[r2SCAN meta-GGA] Sr3Al4O9 [P-1]: shortest Al–O distance = 1.73 angstrom, shortest Sr–O distance = 2.37 angstrom
[r2SCAN meta-GGA] WPt5Zn4 [P4/mmm]: shortest Pt–Zn distance = 2.67 angstrom, shortest W–Pt distance = 2.76 angstrom